| compound | space group | case | experiment | method | remark | result |
|---|---|---|---|---|---|---|
| ZrCuP | I4/mmm | - | - | r2SCAN meta-GGA | - | shear modulus 74.2 GPa; Young's modulus 191 GPa; Poisson ratio 0.29; density 6.81 g/cm³; hydrostatic bulk modulus 150 GPa; universal anisotropy index 0.64 |
| HfZrO4 | P21 | Al on Hf's site | - | r2SCAN with HSE06 band edges | further charges may be stable | zero phonon line (electron capture at charge 0) 4.61 eV; relaxation energy (electron capture at charge 0) 1.25 eV; mean phonon energy (electron capture at charge 0) 55 meV; lower bound on the Huang Rhys factor (electron capture at charge 0) 22.7; emission peak if radiative (electron capture at charge 0) 3.36 eV |
| YPt2Al3 | P-3m1 | neutral N in an interstitial position, 54-atom supercell, referenced to the pure elements | - | PET-OMat-S (machine-learned potential) | - | defect formation energy -1.21 eV |
| La2NICl2 | C2/m | - | - | r2SCAN+rVV10 shifted to the HSE06 gap | - | refractive index at long wavelengths 2.12; electronic permittivity 4.50; refractive index at 589 nm 2.20; birefringence at long wavelengths 0.059; birefringence at 589 nm 0.074; Abbe number 17 |
| TiSnS4 | P-4m2 | - | - | mBEEF | - | theoretical band gap 0.78 eV |
| Ti2Pt8Ge | Immm | - | - | r2SCAN meta-GGA | - | states at the Fermi level per eV per atom of its element (Ti 3d) 0.25; states at the Fermi level per eV per atom of its element (Pt 5d) 0.17; states at the Fermi level per eV per atom of its element (Ge 4s) 0.026; states at the Fermi level per eV per atom of its element (Ge 4p) 0.095 |
| alpha-iron | - | ++− spin pattern | Fe (Im-3m): ordered moment 2.2 μB (for Fe, polarized neutron diffraction) | DFT-LDA | - | density of states within about 0.4 eV of the Fermi level 1.486 states/eV per atom; spin polarisation near the Fermi level 9.08 %; largest spin moment on one atom 1.788 μB; energy relative to the parallel start 94.47 meV per Fe atom |
| MgIn2SnAs4 | I-42m | p-type carriers | - | r2SCAN + SOC | The undoped crystal's own electrons and holes change the coefficient by 10 μV/K or more up to 10¹⁸ per cm³ at 600 K and up to 10¹⁹ at 900 K, and the second set's often at heavier doping and lower temperature too. Those values hang on the gap, and on giving electrons and holes the same relaxation time. r2SCAN usually makes a gap too narrow. HSE06 gives these bands a gap of 0.85 eV | highest power factor over relaxation time (300 K) 8.8 ×10¹⁰ W/(m K² s); highest power factor over relaxation time (600 K) 31 ×10¹⁰ W/(m K² s); highest power factor over relaxation time (900 K) 58 ×10¹⁰ W/(m K² s) |
| Rb2AuCuSe2 | C2/m | +1% [001] uniaxial strain | - | HSE06 hybrid DFT | - | theoretical smallest direct gap 2.420 eV |
| MgIn4 | P4/mmm | - | - | r2SCAN meta-GGA | - | elastic constant (C11) 59.0 GPa; elastic constant (C12) 35.9 GPa; elastic constant (C13) 39.5 GPa; elastic constant (C33) 51.6 GPa; elastic constant (C44) 7.3 GPa; elastic constant (C66) 12.0 GPa |
| CaAs2S4 | P1 | - | - | r2SCAN meta-GGA | signs depend on the cell's orientation | second-harmonic coefficient (d11) -153 pm/V; second-harmonic coefficient (d33) 46.4 pm/V; second-harmonic coefficient (d31) 26.4 pm/V; second-harmonic coefficient (d22) -18.2 pm/V; second-harmonic coefficient (d13) 17.6 pm/V; second-harmonic coefficient (d23) -6.71 pm/V |
| TiTaFe2 | P4/mmm | - | - | r2SCAN meta-GGA | - | plasma frequency 4.74 eV; rms Fermi velocity 4.76 ×10⁵ m/s; resistivity times mean free path 10.8 ×10⁻¹⁶ Ω m²; lowest plasma frequency 4.73 eV; highest plasma frequency 4.76 eV; resistivity times mean free path along best axis 10.6 ×10⁻¹⁶ Ω m² |
| FePO4 | Cmcm | at 300 K | - | r2SCAN+U | - | lattice thermal conductivity (a) 11 W/(m K); lattice thermal conductivity (b) 8.7 W/(m K); lattice thermal conductivity (c) 7.1 W/(m K) |
| CuGaCl4 | P-42c | - | - | r2SCAN shifted to the HSE06 gap | - | refractive index at long wavelengths 1.77; electronic permittivity 3.13; refractive index at 589 nm 1.80; birefringence at long wavelengths 0.020; birefringence at 589 nm 0.026; Abbe number 32 |
| amorphous AlMgO (atomic ratio Al:Mg:O = 28.6:14.3:57.1) | - | Li in an interstitial position, site average | - | HSE06 hybrid DFT | this method missed its lab check; a learned potential made the glass; only 2 of 6 sites gave a value | vertical level above valence band (charge 0 to +1) 3.34 eV; vertical level below conduction band (charge 0 to +1) 1.90 eV |
| BaSrCd2F8 | I-4 | - | - | r2SCAN meta-GGA | - | energy above hull 49 meV/atom; cohesive energy 4.39 eV/atom; density 5.28 g/cm³ |
| AmAtF | P4/nmm | - | - | r2SCAN+rVV10 | - | electrons per atom (filled shells, Am 6d) 1.0; band centre from the valence band top (filled shells, Am 6d) -5.17 eV; electrons per atom (filled shells, Am 5f) 7.0; band centre from the valence band top (filled shells, Am 5f) -0.13 eV; electrons per atom (filled shells, At 6p) 5.1; band centre from the valence band top (filled shells, At 6p) -3.75 eV |
| ordered Ca3As1.5P0.5 (10-1) | P21/c | terminated by 2 Ca, with Ca beneath | - | r2SCAN+rVV10 | - | surface energy 0.81 J/m2 |
| Sr3CaF8 | I4/mmm | holes | - | r2SCAN + SOC | - | Seebeck coefficient at 600 K (doping 1e+18 per cm³) 910 μV/K; Seebeck coefficient at 600 K (doping 1e+19 per cm³) 712 μV/K; Seebeck coefficient at 600 K (doping 1e+20 per cm³) 514 μV/K; Seebeck coefficient at 600 K (doping 1e+21 per cm³) 318 μV/K |
| Mn4CoRu | Cmmm | - | - | r2SCAN meta-GGA | - | permittivity at 633 nm (ε1) 2.5; permittivity at 633 nm (ε2) 33 |
| Sr6Se3TeS2 | C2/m | - | - | mBJ | - | hole mass (harmonic mean over directions) 0.610 m_e |
| gallium niobate | C2/m | Nb on the Ga site | - | DD-RSH-CAM | - | transition level above valence band (+2/+1) 4.47 eV; transition level below conduction band (+2/+1) 2.03 eV; transition level above valence band (+1/0) 5.14 eV; transition level below conduction band (+1/0) 1.37 eV; transition level above valence band (0/-1) 5.60 eV; transition level below conduction band (0/-1) 0.90 eV |
| Ba2InSn3 | Cm | - | - | r2SCAN meta-GGA | - | theoretical band gap with spin-orbit coupling 0.00 eV |
| hexagonal carbon (0001)/indium germanate (010) | - | - | - | r2SCAN+rVV10 | this method failed a lab check: work of separation | work of separation 0.402 J/m² |